InRh₅La₂B₂ in P4/mbm was studied in DFT-r2SCAN, where its intraband plasma frequency equals 4.17 eV, its RMS Fermi velocity equals 5.34 ×10⁵ m/s, its electrical resistivity times electron MFP equals 15.8 ×10⁻¹⁶ Ω m², its plasma frequency along the direction where it is lowest equals 3.69 eV, its ω_p,max equals 4.99 eV and its figure of merit ρλ along the optimal transport axis equals 10.1 ×10⁻¹⁶ Ω m². InTa₄C₂S in P6̄m2 was studied in DFT-r2SCAN, where its intraband plasma frequency equals 4.78 eV, its RMS Fermi velocity equals 6.20 ×10⁵ m/s, its electrical resistivity times electron MFP equals 14.3 ×10⁻¹⁶ Ω m², its plasma frequency along the direction where it is lowest equals 2.40 eV, its ω_p,max equals 5.61 eV and its figure of merit ρλ along the optimal transport axis equals 10.7 ×10⁻¹⁶ Ω m². Within r2SCAN+U, CsK2YbCr2O8 in Cm is found to have an intraband plasma frequency of 0.30 eV, an RMS Fermi velocity of 0.55 ×10⁵ m/s, an electrical resistivity times electron MFP of 319 ×10⁻¹⁶ Ω m², a plasma frequency along the direction where it is lowest of 0.11 eV, an ω_p,max of 0.39 eV and a figure of merit ρλ along the optimal transport axis of 197 ×10⁻¹⁶ Ω m². Os₂Fr₃O₈ in R3̄m was studied in DFT-r2SCAN, where its intraband plasma frequency equals 0.41 eV, its RMS Fermi velocity equals 0.44 ×10⁵ m/s, its electrical resistivity times electron MFP equals 142 ×10⁻¹⁶ Ω m², its plasma frequency along the direction where it is lowest equals 0.40 eV, its ω_p,max equals 0.41 eV and its figure of merit ρλ along the optimal transport axis equals 142 ×10⁻¹⁶ Ω m². Pd₈MnTa₂ in C2/m was studied in DFT-r2SCAN, where its intraband plasma frequency equals 2.49 eV, its RMS Fermi velocity equals 2.60 ×10⁵ m/s, its electrical resistivity times electron MFP equals 23.3 ×10⁻¹⁶ Ω m², its plasma frequency along the direction where it is lowest equals 2.29 eV, its ω_p,max equals 2.74 eV and its figure of merit ρλ along the optimal transport axis equals 20.6 ×10⁻¹⁶ Ω m². Within DFT-r2SCAN, SnMgSr₂ in Fm3̄m is found to have an intraband plasma frequency of 2.19 eV, an RMS Fermi velocity of 4.55 ×10⁵ m/s and an electrical resistivity times electron MFP of 55.1 ×10⁻¹⁶ Ω m². Within r2SCAN+rVV10, PdLa₅Se₄ in I4/mmm is found to have an intraband plasma frequency of 3.11 eV, an RMS Fermi velocity of 4.09 ×10⁵ m/s, an electrical resistivity times electron MFP of 23.5 ×10⁻¹⁶ Ω m², a plasma frequency along the direction where it is lowest of 1.65 eV, an ω_p,max of 3.63 eV and a figure of merit ρλ along the optimal transport axis of 18.2 ×10⁻¹⁶ Ω m². Ga₄Pd₂Hf₃ in C2/m was studied in DFT-r2SCAN, where its intraband plasma frequency equals 3.32 eV, its RMS Fermi velocity equals 3.33 ×10⁵ m/s, its electrical resistivity times electron MFP equals 16.5 ×10⁻¹⁶ Ω m², its plasma frequency along the direction where it is lowest equals 2.73 eV, its ω_p,max equals 4.14 eV and its figure of merit ρλ along the optimal transport axis equals 10.2 ×10⁻¹⁶ Ω m². PtNi₃Sr₂Sb₄ in P4̄m2 was studied in DFT-r2SCAN, where its intraband plasma frequency equals 3.90 eV, its RMS Fermi velocity equals 4.66 ×10⁵ m/s, its electrical resistivity times electron MFP equals 16.6 ×10⁻¹⁶ Ω m², its plasma frequency along the direction where it is lowest equals 2.94 eV, its ω_p,max equals 4.30 eV and its figure of merit ρλ along the optimal transport axis equals 13.8 ×10⁻¹⁶ Ω m². Within DFT-r2SCAN, AlMn₃Ti₄ in P4/mmm is found to have an intraband plasma frequency of 3.18 eV, an RMS Fermi velocity of 3.36 ×10⁵ m/s, an electrical resistivity times electron MFP of 17.8 ×10⁻¹⁶ Ω m², a plasma frequency along the direction where it is lowest of 2.23 eV, an ω_p,max of 3.56 eV and a figure of merit ρλ along the optimal transport axis of 13.8 ×10⁻¹⁶ Ω m². Bi₂PtSr₆ in P6̄2m was studied in r2SCAN+rVV10, where its intraband plasma frequency equals 1.22 eV, its RMS Fermi velocity equals 2.55 ×10⁵ m/s, its electrical resistivity times electron MFP equals 94.9 ×10⁻¹⁶ Ω m², its plasma frequency along the direction where it is lowest equals 0.58 eV, its ω_p,max equals 1.95 eV and its figure of merit ρλ along the optimal transport axis equals 38.6 ×10⁻¹⁶ Ω m². Within DFT-r2SCAN, Pt₆Fe₅V in Cmmm is found to have an intraband plasma frequency of 4.87 eV, an RMS Fermi velocity of 4.94 ×10⁵ m/s, an electrical resistivity times electron MFP of 12.0 ×10⁻¹⁶ Ω m², a plasma frequency along the direction where it is lowest of 4.52 eV, an ω_p,max of 5.23 eV and a figure of merit ρλ along the optimal transport axis of 9.80 ×10⁻¹⁶ Ω m². Within DFT-r2SCAN, Au₃LaCa in Cmcm is found to have an intraband plasma frequency of 3.76 eV, an RMS Fermi velocity of 4.52 ×10⁵ m/s, an electrical resistivity times electron MFP of 17.3 ×10⁻¹⁶ Ω m², a plasma frequency along the direction where it is lowest of 3.58 eV, an ω_p,max of 4.07 eV and a figure of merit ρλ along the optimal transport axis of 14.3 ×10⁻¹⁶ Ω m². TiNb2 in C2/m was studied in DFT-r2SCAN, where its intraband plasma frequency equals 4.81 eV, its RMS Fermi velocity equals 3.59 ×10⁵ m/s, its electrical resistivity times electron MFP equals 8.28 ×10⁻¹⁶ Ω m², its plasma frequency along the direction where it is lowest equals 3.69 eV, its ω_p,max equals 5.60 eV and its figure of merit ρλ along the optimal transport axis equals 5.99 ×10⁻¹⁶ Ω m². Within DFT-r2SCAN, Pd₃Rh₂Fe₄ in P3̄m1 is found to have an intraband plasma frequency of 5.04 eV, an RMS Fermi velocity of 4.40 ×10⁵ m/s, an electrical resistivity times electron MFP of 13.1 ×10⁻¹⁶ Ω m², a plasma frequency along the direction where it is lowest of 4.96 eV, an ω_p,max of 5.20 eV and a figure of merit ρλ along the optimal transport axis of 12.9 ×10⁻¹⁶ Ω m². Within DFT-r2SCAN, Ni₂₁Sb₂P₆ in Fm3̄m is found to have an intraband plasma frequency of 1.50 eV, an RMS Fermi velocity of 1.32 ×10⁵ m/s and an electrical resistivity times electron MFP of 33.1 ×10⁻¹⁶ Ω m².